DFT results

1. ordered Mg$_{1.5}$Zn$_{0.5}$In (Ibam): r²SCAN D(E$_F$) 0.33 per eV per atom
2. Ca2Rh2Al3 (C2/m): r²SCAN D(E$_F$) 0.41 per eV per atom
3. Al1 Ca2 Mn1 O6 (P2$_1$/c): r²SCAN+U D(E$_F$) 0.30 per eV per atom
4. Ag2 Sc1 Zn2 (Cm): r²SCAN D(E$_F$) 0.29 per eV per atom
5. In1 Mg1 Pt4 Sc2 (P4/mmm): r²SCAN D(E$_F$) 0.48 per eV per atom
6. Cu4 In1 Sn3 Sr2 (P$\bar{4}$m2): r²SCAN D(E$_F$) 0.40 per eV per atom
7. Sn4 Sr5 (C2/m): r²SCAN D(E$_F$) 0.27 per eV per atom
8. Ba1 Mn2 S5 Y1 (P4/mmm): r²SCAN D(E$_F$) 0.091 per eV per atom